{"compound": "monoclinic La2SiN3", "space_group": "C2/m, monoclinic", "method": "r2SCAN", "unit cell volume (24 atoms) [Å³]": 410.6, "volume per atom [Å³]": 17.11}
{"compound": "Sr2FeI6", "space_group": "Fm-3m", "method": "LDA", "unit cell volume (36 atoms) [Å³]": 1138, "volume per atom [Å³]": 31.62}